- RuInBa2O6 (P-3m1, no. 164): r²SCAN average electron effective mass 4.50 m_0
- K3H2F (Immm, no. 71): r²SCAN average electron effective mass 0.69 m_0